DFT results

ordered Cs0.5K0.5VS2 (I-4) by PBE => D_calc 2.91 g/cm³, E_compound − E_competing phases 139 meV per atom, atomisation energy per atom 4.07 eV/atom, total DOS at the Fermi energy 0.42 per eV per atom
spinel MgTi2S4 (Fd-3m) by r2SCAN => D_calc 2.97 g/cm³, E_compound − E_competing phases 65 meV per atom, atomisation energy per atom 4.86 eV/atom, total DOS at the Fermi energy 0.59 per eV per atom
K2MnBr6 (Fm-3m) by r2SCAN+rVV10 => D_calc 3.89 g/cm³, E_compound − E_competing phases -30 meV per atom, atomisation energy per atom 2.93 eV/atom
Na3Au5Ga7 (C2), no spin by r2SCAN => D_calc 8.53 g/cm³, atomisation energy per atom 2.97 eV/atom, total DOS at the Fermi energy 0.28 per eV per atom
UCuAs2 (P4/nmm) by r2SCAN => D_calc 9.87 g/cm³, atomisation energy per atom 4.45 eV/atom [observed: density 10.04 g/cm³ (tetragonal)]
SrSnSb2 (P4/mmm) by r2SCAN+rVV10 => D_calc 6.52 g/cm³, atomisation energy per atom 3.23 eV/atom, total DOS at the Fermi energy 0.519 per eV per atom
V2O3F (Imma) by r2SCAN+U+rVV10 => D_calc 4.50 g/cm³ [observed: V2O3F (rutile, P42/mnm): density 4.57 g/cm³ (X-ray density, X-ray cell)]
LaYMoO6 (Aea2) by r2SCAN+rVV10 => D_calc 5.64 g/cm³, E_compound − E_competing phases 26 meV per atom, atomisation energy per atom 6.73 eV/atom